{"compound": "TiZr2Si2", "space_group": "P4/mbm", "method": "PET-OMAD-S (machine-learned potential)", "average volume per atom [Å³/atom]": 17.2}
{"compound": "Sr6CaZrB6O18", "space_group": "R-3", "method": "DFT-r2SCAN", "average volume per atom [Å³/atom]": 12.8}
{"compound": "Al2CuNaO4", "space_group": "R-3m", "system": "m/n superlattice, m = 2, n = 2", "method": "GAM", "average volume per atom [Å³/atom]": 9.8}
{"compound": "Hg0.257Zn0.743Te", "space_group": "F-43m", "system": "chemically disordered alloy", "method": "r2SCAN+rVV10", "average volume per atom [Å³/atom]": 29.7}